Simulation summary

Pd2Sn3 [P-3m1] was studied in WC, where its unit cell volume equals 105.6 Å³, its number of atoms in the cell equals 5 and its volume per atom equals 21.12 Å³.
CdS$_{2}$SeZn$_{2}$ [C222] was studied in HSE06, where its cell volume V equals 244.9 Å³, its number of atoms in the cell equals 12 and its volume per atom equals 20.41 Å³.
LaN$_{2}$Sc [Cmmm] was studied in r2SCAN, where its conventional cell volume (Z = 6) equals 363.1 Å³ and its volume per atom equals 15.13 Å³.
Within PBEsol, scandium oxyfluoride [Pnma] is found to have a unit-cell volume (12 atoms) of 132.6 Å³.
SSeSn [P6$_{3}$mc] was studied in CHGNet 0.3.0+D3(BJ) (machine-learned potential), where its cell volume (Z = 2) equals 141.0 Å³.
Within LDA, CsZnBr3 (cesium zinc bromide) [C2/m, no. 12] (remark: doubtful: it relaxed to a cell whose proportions differ from the given one's by over 8%) is found to have a cell volume V of 623.5 Å³ and a number of formula units Z of 4.
ζ′-Au$_{5}$Sn was studied in LDA, where its cell volume V (hexagonal axes) equals 312.9 Å³, its number of formula units Z equals 3 and its volume per atom equals 17.39 Å³.
Within r2SCAN+rVV10, Cl$_{5}$CuLa$_{6}$O$_{13}$W$_{2}$ [P-1] is found to have a cell volume (54 atoms) of 826.2 Å³ and a volume per atom of 15.30 Å³.
Within r2SCAN, BiLaSe [P4/nmm] is found to have a cell volume V (Z = 2) of 178.3 Å³.
Within HSE06, NaO$_{7}$V$_{3}$ [Pmmn] is found to have a unit cell volume of 289.7 Å³, a number of atoms in the cell of 22 and a volume per atom of 13.17 Å³.
Within MACE-MPA-0+D3(BJ) (machine-learned potential), Mg$_{2}$STe [P3m1] is found to have a volume of the unit cell of 109.9 Å³ and a number of formula units Z of 1.
FrPtSb [P2$_{1}$/c] was studied in r2SCAN+rVV10, where its unit cell volume (Z = 4) equals 418.9 Å³.
BiGe$_{3}$Te$_{6}$ [P2$_{1}$/m] was studied in r2SCAN+rVV10, where its volume of the unit cell (Z = 2) equals 594.0 Å³.
Within r2SCAN+U, WSiO3 [Pmma] is found to have a unit cell volume of 133.0 Å³, a number of formula units Z of 2 and a volume per atom of 13.30 Å³.
BiCsF$_{6}$K$_{2}$ [R3] was studied in GAM, where its cell volume (hexagonal axes) equals 688.2 Å³, its number of formula units Z equals 3 and its volume per atom equals 22.94 Å³.
Within r2SCAN, ScMnCo2 [P3m1] is found to have a conventional cell volume (Z = 3) of 167.4 Å³ and a volume per atom of 13.95 Å³.
Ba$_{4}$Zn [I4/mmm] was studied in r2SCAN, where its volume of the conventional unit cell (10 atoms) equals 525.5 Å³.
GaLuN$_{2}$ [R-3m] was studied in PBEsol, where its cell volume V (hexagonal axes) equals 134.1 Å³ and its number of atoms in the cell equals 12.
Within r2SCAN, CdLiMg [P3m1] is found to have a unit-cell volume (3 atoms) of 58.50 Å³.
tantalum pentoxide [Cmmm] was studied in PBEsol, where its volume of the conventional unit cell equals 192.8 Å³ and its number of atoms in the cell equals 14.
Within SCAN, InAl3O6 [R3] is found to have a unit-cell volume (hexagonal axes, 30 atoms) of 281.3 Å³ and a volume per atom of 9.377 Å³.
Within r2SCAN+U, MgO$_{10}$V$_{4}$ [P-1] is found to have a unit-cell volume of 182.0 Å³ and a number of formula units Z of 1.
Within HSE06, behierite (tantalum borate) is found to have a conventional cell volume of 211.2 Å³ and a number of formula units Z of 4.
Within MS0, NaLiBa2Nb4O12 [I4/mmm] is found to have a unit cell volume of 519.5 Å³ and a number of formula units Z of 2.